First-principles data

Pm3Y2S4 (space group P-3m1, trigonal) by r2SCAN+rVV10 → E_form -2.1 eV atom⁻¹
Rb2Mg(CO3)2 (space group R-3m, rhombohedral) by r2SCAN → cell volume per atom 13 Å^3/atom